Simulation summary

Calculations on CaCu₃P₂ in C2/m with r2SCAN yield an interband ε2 (0.5 eV) of 22, an interband ε2 (0.75 eV) of 11, an interband ε2 (1 eV) of 13, an interband ε2 (1.25 eV) of 13, an interband ε2 (1.5 eV) of 14 and an interband ε2 (2 eV) of 13. With r2SCAN, we obtain for CaRhIn in P-62m an interband ε2 (0.5 eV) of 83, an interband ε2 (0.75 eV) of 39, an interband ε2 (1 eV) of 47, an interband ε2 (1.25 eV) of 27, an interband ε2 (1.5 eV) of 19 and an interband ε2 (2 eV) of 19. With r2SCAN+rVV10, we obtain for Y₅Ge₂Bi₂ in Cmce an interband ε2 (0.5 eV) of 27, an interband ε2 (0.75 eV) of 18, an interband ε2 (1 eV) of 19, an interband ε2 (1.25 eV) of 14, an interband ε2 (1.5 eV) of 15 and an interband ε2 (2 eV) of 15. With r2SCAN, we obtain for Dy₂Au₂Sn in P4₂/mnm an interband ε2 (0.5 eV) of 52, an interband ε2 (0.75 eV) of 52, an interband ε2 (1 eV) of 41, an interband ε2 (1.25 eV) of 33, an interband ε2 (1.5 eV) of 27 and an interband ε2 (2 eV) of 24. Calculations on BaMg2InSn in P4/nmm with r2SCAN yield an interband ε2 (3 eV) of 18 and an interband ε2 (5 eV) of 4.0. Calculations on Sc₅Cu₂Sb in I4/mcm with r2SCAN yield an interband ε2 (0.5 eV) of 59, an interband ε2 (0.75 eV) of 52, an interband ε2 (1 eV) of 40, an interband ε2 (1.25 eV) of 25, an interband ε2 (1.5 eV) of 19 and an interband ε2 (2 eV) of 11. With r2SCAN, we obtain for V₉Ir in C2/m an interband ε2 (0.5 eV) of 103, an interband ε2 (0.75 eV) of 40, an interband ε2 (1 eV) of 34, an interband ε2 (1.25 eV) of 33, an interband ε2 (1.5 eV) of 33 and an interband ε2 (2 eV) of 27. Calculations on Ru2GaB2 in I4/mmm with r2SCAN yield an interband ε2 (0.5 eV) of 9.5, an interband ε2 (0.75 eV) of 9.2, an interband ε2 (1 eV) of 4.5, an interband ε2 (1.25 eV) of 3.5, an interband ε2 (1.5 eV) of 4.3 and an interband ε2 (2 eV) of 8.4. Calculations on Mo₆AlSn in Pm-3 with r2SCAN yield an interband ε2 (3 eV) of 23 and an interband ε2 (5 eV) of 11. With r2SCAN, we obtain for Cr₄RuIr in F-43m an interband ε2 (0.5 eV) of 110, an interband ε2 (0.75 eV) of 98, an interband ε2 (1 eV) of 53, an interband ε2 (1.25 eV) of 41, an interband ε2 (1.5 eV) of 57 and an interband ε2 (2 eV) of 45. With r2SCAN, we obtain for Nb2Ru3In2 in R-3m an interband ε2 (3 eV) of 30 and an interband ε2 (5 eV) of 12. With r2SCAN, we obtain for Ti₂MoB₂ in P4/mbm an interband ε2 (0.5 eV) of 39, an interband ε2 (0.75 eV) of 32, an interband ε2 (1 eV) of 28, an interband ε2 (1.25 eV) of 28, an interband ε2 (1.5 eV) of 23 and an interband ε2 (2 eV) of 17.